{"formula": "Ba2 Pt4 Sn3 Y1", "sg": "P-4m2, No. 115", "xc": "r²SCAN", "real permittivity ε′ at 633 nm": -5.6, "optical dielectric constant (imaginary part, 633 nm)": 11}
{"formula": "SrTe(100) with a LuTaO4(11-1) overlayer", "xc": "r²SCAN+rVV10", "work of separation per unit area [J m⁻²]": 0.56, "minimum interfacial distance [Å]": 2.47, "dipole potential step across the interface [eV]": 0.44}
{"formula": "FeNi2Pt", "sg": "P4/mmm", "xc": "r²SCAN + SOC", "spin part of the magnetisation [T]": 1.24}
{"formula": "Ag7(SeO4)4", "sg": "Pm", "xc": "r²SCAN", "volumetric mass density [g/cm3]": 5.59, "formation energy ΔE_cp relative to the most competing phases [meV atom⁻¹]": 24, "cohesive energy E_c [eV per atom]": 3.31, "density of states at the Fermi level [per eV per atom]": 0.17}
{"formula": "Al1 Au1 Cd2 S4", "sg": "I-42m, No. 121", "xc": "PET-OMat-S+D3(BJ) (machine-learned potential)", "lowest zone-center optical phonon frequency (negative if imaginary) [cm-1]": -31.24}
{"formula": "Ag2 Pt3", "sg": "I4/mmm, No. 139", "case": "(101) surface plane, 8.3 Å thick", "xc": "LDA", "remark": "doubtful: it includes the strain energy of another functional's geometry", "γ_surf [J m⁻²]": 1.89}
{"formula": "Bi2Al4O9(010) with an Au(111) overlayer", "xc": "r²SCAN+rVV10", "remark": "this method failed a lab check: work of separation", "work of separation per unit area [J m⁻²]": 0.363}
{"formula": "Cs3NiF7", "sg": "P4/mbm", "xc": "r²SCAN+U", "rms atomic displacement of cesium per Cartesian direction at 298 K [Å]": 0.154, "rms atomic displacement of nickel per Cartesian direction at 298 K [Å]": 0.115, "rms atomic displacement of fluorine per Cartesian direction at 298 K [Å]": 0.165}
{"formula": "dinitrogen trioxide", "sg": "P2_12_12_1, No. 19", "xc": "r²SCAN+rVV10", "elastic constant C44 [GPa]": 7.2, "elastic constant C55 [GPa]": 2.6, "elastic constant C66 [GPa]": 5.5}
{"formula": "Rb2Cu(SO4)2·6H2O", "sg": "P2_1/c, No. 14", "xc": "r²SCAN+U", "Rb 4p electron count per atom (filled states)": 6.0, "band center ε_4p − E_VBM of occupied Rb states [eV]": -8.44, "Cu 3d electron count per atom (filled states)": 9.2, "band center ε_3d − E_VBM of occupied Cu states [eV]": -3.01, "H 1s electron count per atom (filled states)": 0.4, "band center ε_1s − E_VBM of occupied H states [eV]": -7.17}
{"formula": "Nb14 Ta1 W1", "sg": "Cmmm, No. 65", "xc": "r²SCAN", "density of states at the Fermi level [per eV per atom]": 1.28}
{"formula": "Ba3 Bi1 Rh1", "sg": "Pm-3m, No. 221", "xc": "r²SCAN+rVV10", "real permittivity ε′ at 633 nm": 4.5, "optical dielectric constant (imaginary part, 633 nm)": 13}
{"formula": "tetragonal BaTiO3", "sg": "P4mm", "case": "Hf on Ba's site", "xc": "HSE06", "remark": "further charges may be stable; By its imaginary polar vibration the perfect crystal would distort at 0 K, and these numbers are for the undistorted form", "(2+/+) level relative to the valence band maximum [eV]": 3.26, "(2+/+) level's depth below the conduction band minimum [eV]": 0.09}
{"formula": "Ag2 Mg1 Sr2", "sg": "C2/m, No. 12", "xc": "r²SCAN", "volume-specific absorption cross-section σ_abs/V of a small sphere in H₂O (400–700 nm) [μm²/μm³]": 41, "volume-specific absorption cross-section σ_abs/V of a small sphere in H₂O (700–1350 nm) [μm²/μm³]": 4.4}
{"formula": "anatase titanium dioxide", "case": "diffusion of interstitial arsenic, q = +5", "xc": "r²SCAN", "energy barrier for three-dimensional migration [eV]": 1.75}
{"formula": "rubidium tellurate", "sg": "I4/mmm, No. 139", "xc": "RPA@r²SCAN", "enthalpy of formation [eV per atom]": -1.55}